Computed values

When CuSbTe<sub>2</sub> (copper antimony ditelluride) (Pnma) is calculated with r2SCAN meta-GGA (remark: without LO-TO splitting), the maximum zone-center phonon frequency (no LO-TO splitting) is 176 1/cm.
When Cu2FeInSe4 (I-42m) is calculated with r²SCAN+rVV10, the compression modulus is 70 GPa.
We ran r2SCAN meta-GGA on Zr3AuC (Cmcm) and found that its volume-normalised absorption cross-section of a small spherical particle in water over 400–700 nm is 19 μm²/μm³ and its volume-normalised absorption cross-section of a small spherical particle in water over 700–1350 nm is 5.1 μm²/μm³.
We ran HSE06 with spin–orbit coupling on Ag2CdSnTe2Se2 (Fmm2) and found that its Seebeck tensor component S<sub>aa</sub> at 300 K without doping is -144 uV/K, its Seebeck tensor component S<sub>aa</sub> at 600 K without doping is -51 uV/K, its Seebeck tensor component S<sub>aa</sub> at 900 K without doping is -1 uV/K, its thermoelectric power of the undoped crystal parallel to the b axis at 300 K is -579 uV/K, its thermoelectric power of the undoped crystal parallel to the b axis at 600 K is -348 uV/K and its thermoelectric power of the undoped crystal parallel to the b axis at 900 K is -271 uV/K.
When a lithium atom occupying a zinc lattice site (Li<sub>Zn</sub>) in BiZn<sub>2</sub>VO<sub>6</sub> (P-1) (2i site, fractional coordinates 0.28, 0.39, 0.67, growth regime where this defect forms most readily) is calculated with r²SCAN with HSE06 band edges, the E<sub>form</sub> at the VBM (q = +1) is 1.39 eV, the E<sub>form</sub> at the VBM (q = 0) is 1.59 eV and the E<sub>form</sub> at the VBM (q = -1) is 2.56 eV.
We ran G0W0 with spin-orbit coupling on SrMg2P2 (P-3m1) and found that its calculated E<sub>g</sub> is 2.6 eV.
When Cs<sub>2</sub>LaTbS<sub>4</sub> (P2/m) is calculated with r²SCAN+rVV10, the enthalpy of formation is -2.2 eV/atom.
When an a-B<sub>0.6</sub>Al<sub>0.4</sub>O<sub>0.91</sub>N<sub>0.39</sub>/4H-SiC gate stack is calculated with r²SCAN with hybrid band edges (remark: a learned potential made the glass), the valence band offset ΔE<sub>v</sub> (positive if lower in B<sub>0.6</sub>Al<sub>0.4</sub>O<sub>0.91</sub>N<sub>0.39</sub>) is 1.278 eV.
When VH<sub>2</sub> (vanadium dihydride) (I4/mmm) is calculated with r²SCAN with spin–orbit coupling, the V orbital moment for magnetization along the c axis is -0.016 Bohr magnetons and the V orbital moment for magnetization along the a axis is -0.011 Bohr magnetons.
We ran r2SCAN meta-GGA on ScTi<sub>2</sub>Al<sub>4</sub> (I4/mmm) and found that its calculated E<sub>g</sub> is 0.0 eV.
When Hf2PtZn (Amm2) is calculated with r2SCAN meta-GGA, the shear modulus μ is 57.9 GPa, the elastic modulus is 154 GPa, the transverse contraction ratio is 0.33, the mass per unit volume is 13.9 g/cm³, the bulk modulus −V(∂P/∂V) is 151 GPa and the universal anisotropy index A^U is 2.3.
When NiPtTaO<sub>6</sub> (P4<sub>2</sub>nm) is calculated with r²SCAN+U, the bulk modulus −V(∂P/∂V) is 206 GPa.